| formula | space group | functional | bulk elastic modulus [GPa] |
|---|---|---|---|
| intermetallic Pd₂Pt₂Sn | C2/m | DFT-r2SCAN | 200 |
| intermetallic Ni₃Ir | Pmmn | DFT-r2SCAN | 246 |
| niobium tungsten sulfide Nb₃WS₆ | R3 | PET-OMAD-S (machine-learned potential) | 135 |
| manganese iron vanadium oxide MnFeVO₅ | Cmc2₁ | r²SCAN+U | 97 |
| intermetallic Ta₅Fe | C2/m | DFT-r2SCAN | 193 |
| Rb₂K₃TlCd₂Ga₂Se₈ | P2₁ | DFT-r2SCAN | 18 |
| K2Cu4Fe2S5 | I4/mmm | DFT-PBEsol | 61 |
| YCoAl4 | Pmma | DFT-r2SCAN | 104 |